First-principles data

| formula | space group | case | functional | result |
|---|---|---|---|---|
| tetragonal thorium nitride iodide | P4/nmm | oxygen on the iodine site (O_{I}), under the most favorable growth conditions for the defect | r2SCAN+rVV10 with HSE06 band edges | defect formation energy at mid-gap 2.43 eV |
| monoclinic Ag2As2Se5 | C2/m | - | r2SCAN+rVV10 | unscreened intraband plasma energy 1.95 eV; minimum unscreened ħω_p over polarizations 0.78 eV; energy of the lowest-lying plasmon 17.42 eV; opaque-surface solar absorptance α_sol 64 %; visible transmittance T_vis at a film thickness of 10 nm 56 %; hyperbolic window width 0.00 eV |